DFT results

Q: What does r2SCAN with HSE06 band edges give for the Al_Zn defect in As₃NSn₂Zn₂ (space group C2, No. 5) (host decomposition products as atomic reservoirs) (remark: further charges may be stable)?
A: The formation energy with Fermi level at valence band top (charge +1) is 1.79 eV and the formation energy with Fermi level at valence band top (charge 0) is 2.07 eV.

Task: estimate the r2SCAN with HSE06 band edges result for interstitial Zn in AgZnPO4 (space group P21/c) (in the growth that favours it most) (remark: further charges may be stable).
Answer: formation energy with Fermi level at valence band top (charge 0) 3.40 eV

Q: What does r2SCAN with HSE06 band edges give for the Baᵢ defect in benitoite-type BaO₉Si₄ (under the most favorable growth conditions for the defect) (remark: further charges may be stable)?
A: The formation energy with Fermi level at valence band top (charge +2) is -4.48 eV.

Q: What does r2SCAN+rVV10 with HSE06 band edges give for O vacancy in alpha-MoO3 (space group Pnma) (site 4c at 0.23 0.25 0.03, in equilibrium with the phases into which the crystal would decompose) (remark: further charges may be stable)?
A: The formation energy with Fermi level at valence band top (charge +2) is -2.48 eV.

Q: What does r2SCAN+rVV10 with HSE06 band edges give for the V_Se defect in AgAlSeTe (space group I2₁2₁2₁, No. 24) (under the most favorable growth conditions for the defect)?
A: The formation energy with Fermi level at valence band top (charge +2) is 0.83 eV, the formation energy with Fermi level at valence band top (charge +1) is 2.24 eV, the formation energy with Fermi level at valence band top (charge 0) is 1.84 eV, the formation energy with Fermi level at valence band top (charge -1) is 3.50 eV and the formation energy with Fermi level at valence band top (charge -2) is 5.63 eV.

Q: What does r2SCAN with HSE06 band edges give for the V_Te defect in Ag₂Ga₂S₃Te (space group C2, No. 5) (under the most favorable growth conditions for the defect)?
A: The formation energy with Fermi level at valence band top (charge +2) is 0.45 eV, the formation energy with Fermi level at valence band top (charge +1) is 1.78 eV, the formation energy with Fermi level at valence band top (charge 0) is 1.97 eV, the formation energy with Fermi level at valence band top (charge -1) is 3.20 eV and the formation energy with Fermi level at valence band top (charge -2) is 4.86 eV.

Q: What does r2SCAN+rVV10 with HSE06 band edges give for the Mgᵢ defect in MgSe₂Zn (space group P3m1, No. 156) (under the most favorable growth conditions for the defect) (remark: further charges may be stable)?
A: The formation energy with Fermi level at valence band top (charge +2) is -1.72 eV, the formation energy with Fermi level at valence band top (charge +1) is 0.91 eV and the formation energy with Fermi level at valence band top (charge 0) is 3.65 eV.

Task: estimate the r2SCAN with HSE06 band edges result for the V_Ir defect in IrPSb (space group P2₁/c, No. 14) (under the most favorable growth conditions for the defect) (remark: further charges may be stable).
Answer: formation energy with Fermi level at valence band top (charge 0) 4.19 eV, formation energy with Fermi level at valence band top (charge -1) 4.96 eV and formation energy with Fermi level at valence band top (charge -2) 5.92 eV

Task: estimate the r2SCAN with HSE06 band edges result for the O_N defect in β-NOTa (space group P2₁/c, No. 14) (under the most favorable growth conditions for the defect) (remark: further charges may be stable).
Answer: formation energy with Fermi level at valence band top (charge +1) -2.49 eV

Q: What does r2SCAN with HSE06 band edges give for the V_P defect in CuIn₂PS₂ (space group I4̄m2, No. 119) (under the most favorable growth conditions for the defect)?
A: The formation energy with Fermi level at valence band top (charge 0) is 1.90 eV, the formation energy with Fermi level at valence band top (charge -1) is 1.95 eV and the formation energy with Fermi level at valence band top (charge -2) is 3.49 eV.

Q: What does r2SCAN with HSE06 band edges give for Fe on Ta's site in Ta3N5 (space group Cmcm) (site 8f at 0 0.13 0.56, in equilibrium with the phases into which the crystal would decompose) (remark: further charges may be stable)?
A: The formation energy with Fermi level at valence band top (charge +2) is 2.17 eV, the formation energy with Fermi level at valence band top (charge +1) is 3.70 eV, the formation energy with Fermi level at valence band top (charge 0) is 4.12 eV, the formation energy with Fermi level at valence band top (charge -1) is 4.98 eV and the formation energy with Fermi level at valence band top (charge -2) is 6.21 eV.

Task: estimate the r2SCAN with HSE06 band edges result for the Be_B defect in B₂Cd₂O₅ (space group P1̄, No. 2) (2i, frac. coords. 0.32 0.87 0.18, growth conditions minimizing the defect's E_form).
Answer: formation energy with Fermi level at valence band top (charge +1) 1.39 eV, formation energy with Fermi level at valence band top (charge 0) 2.02 eV and formation energy with Fermi level at valence band top (charge -1) 3.51 eV